[DFT-HSE06] Y5O4(SeO3)2Cl3 (C2/m): calculated minimum direct band gap = 5.63 eV, calculated SOC-corrected band gap = 5.42 eV
[r2SCAN+rVV10 shifted to the HSE06 gap] Ga2Te2S (Cc, No. 9): calculated optical absorption onset relative to E_g = 0.11 eV, direct absorption edge (α = 10 μm⁻¹) = 2.00 eV, 589 nm absorption coefficient due to k-conserving transitions = 12 per μm, theoretical maximum power conversion efficiency of a 0.5 μm thick solar cell from direct absorption = 28.9 %